First-principles data

crystal; symmetry; system; theory; remark; result
La2Ni2O5; P42/m; at 300 K; r²SCAN+U; -; "median mean free path of heat-carrying phonons 76 nm; thermal-conductivity-weighted median phonon group velocity 3.1 km/s; median lifetime of the phonons responsible for heat conduction 23 ps"
Cs3Ce2BiTe6; C2/m; -; HSE; -; calculated Eg^dir 2.80 eV
V6WFe5; Immm; -; r²SCAN; -; DOS at EF 0.75 per eV per atom
Ba₆S₃Se₂Te; C2/m; electrons; r²SCAN + SOC; -; "thermoelectric power at 900 K and a carrier density of 1e+18 cm⁻³ -641 uV/K; thermoelectric power at 900 K and a carrier density of 1e+19 cm⁻³ -443 uV/K; thermoelectric power at 900 K and a carrier density of 1e+20 cm⁻³ -250 uV/K; thermoelectric power at 900 K and a carrier density of 1e+21 cm⁻³ -87 uV/K"
CsCl-type AuLi; Pm3̄m; m/n superlattice, m = 1, n = 1; SCAN; -; calculated electronic band gap 0.00 eV
ZrNiAs; P63/mmc; -; PET-OMat-S (machine-learned potential); -; volume 16.2 Å3/atom
C₇Re₁₀W₂; R3̄m; -; r²SCAN; -; "modulus of rigidity 279 GPa; elastic modulus 684 GPa"
Ag₂S₆Sb₃; C2/m; -; r²SCAN; -; product of resistivity and electron mean free path along the least favourable axis 32.8 ×10⁻¹⁶ Ω m²
Al₂Cu₅Zn; I4/mmm; -; r²SCAN; -; "L* value 76; redness (a*) 10; CIE 1976 b* coordinate -4; chroma (C*ab) 10"
Pnma SrGd₂O₄(001)/P4₂/mnm SnO₂(110) interface; -; -; r²SCAN+rVV10; -; "interface separation energy 1.15 J m⁻²; shortest nearest-neighbour distance across the interface 2.04 angstrom; interface dipole -0.62 eV"
Ba₃BrH₅; Cmcm; -; HSE; -; calculated electronic band gap 3.56 eV
W4Ni9; R-3m; (10-11) surface, 7.9 Å film; HSE; -; calculated electronic band gap 0.00 eV
FeAgZn4; P4/mmm; -; r²SCAN; -; "λ_dip (reflectance) 500 nm; reflectivity at the dip wavelength 57 %"
Heusler Cu₂GaSc; -; -; r²SCAN; -; calculated electronic band gap 0.00 eV
orthorhombic CaO₃Sn; -; -; r²SCAN; -; "large-polaron binding energy for holes 357 meV; Fröhlich binding energy for electrons 117 meV"
AuGaSn; F4̄3m; -; SevenNet-l3i5 (machine-learned potential); -; compression modulus 65 GPa
AlAu₄Ga₂Sr; R3̄m; -; r²SCAN; -; product of resistivity and electron mean free path along the least favourable axis 49.8 ×10⁻¹⁶ Ω m²
In₇Ge₅Sb₁₄Se₇₄ glass (at.%); -; -; r²SCAN with HSE06's shift; a learned potential made the glass; refractive index at a wavelength of 1550 nm 2.919
Ag₂Bi₂Ca₂S₃Se₃; Pm; at the lattice parameters of Sr₂Ag₂Bi₂Se₃S₃; r²SCAN; -; calculated Eg^dir 1.210 eV
Nb2CrMn3; R-3m; -; r²SCAN; metallic, and in good metals electrons carry most of the heat; "K/μ 1.26; longitudinal acoustic velocity 5.86 km/s; shear wave velocity 3.64 km/s; average sound velocity 4.01 km/s; Debye temperature θD 493 K; amorphous limit of the lattice thermal conductivity 1.2 W/(m·K)"
cubic AsB; -; interstitial hydrogen (Hᵢ); the study of a defect in DD-RSH-CAM (with r²SCAN+rVV10's lattice and size correction); -; "EC − ED (DD-RSH-CAM) 1.04 eV; EA − E_VBM of the defect (DD-RSH-CAM) 1.16 eV; deepest defect level from the nearest band edge (DD-RSH-CAM) 0.76 eV; ΔE_form(H_i, q = +1, EF = E_VBM) from DD-RSH-CAM with a H₂(g) reservoir 2.33 eV"
AsF₄KO; P2₁/c; electrons; HSE06 + SOC; -; "thermoelectric power at 300 K and a carrier density of 1e+18 cm⁻³ -461 uV/K; thermoelectric power at 300 K and a carrier density of 1e+19 cm⁻³ -267 uV/K; thermoelectric power at 300 K and a carrier density of 1e+20 cm⁻³ -104 uV/K; thermoelectric power at 300 K and a carrier density of 1e+21 cm⁻³ -23 uV/K"
NaInHfF6; P312; -; GGA-PBEsol; -; CBM effective mass 0.72 m₀
CdI2-type HfS₂; -; -; vdW-DF3-opt2; -; exfoliation energy 20.7 meV/Å^2